DFT results

When BiAlS (space group No. 12) is calculated with r²SCAN+rVV10, the calculated smallest direct gap is 0.948 eV.